With r2SCAN+U, we obtain for rhombohedral gadolinium chromium borate (space group R32) a distance to the convex hull of 9 meV/atom and a density ρ of 4.66 g/cm^3.